Calculated properties

Crystal  Symmetry  Theory  Result
Ca2MnVO6  No. 14  DFT-r2SCAN  conventional cell volume (Z = 2) 208.2 Å³
Pb5SnTe6  No. 12  GFN1-xTB (tight binding)  unit cell volume 700.5 Å³; number of atoms in the cell 24